Simulation summary

## Nb2PtS7 (C2/m)
r2SCAN+D4 results
crystal elongation from the Wulff construction: 1.53
flatness of the minimum-surface-energy crystal shape: 2.87
fraction of the Wulff shape covered by the predominant {hkl} family: 60 %
area-averaged γ of the equilibrium crystal shape (ECS): 0.31 J/m^2
formation energy ΔEf for a 5 nm crystallite: -0.784 eV atom⁻¹

## La2MoSiO8 (P2_1/c)
DFT-r2SCAN results
La phonon band center: 129 1/cm
Mo phonon band center: 285 1/cm
Si phonon band center: 573 1/cm
O phonon band center: 442 1/cm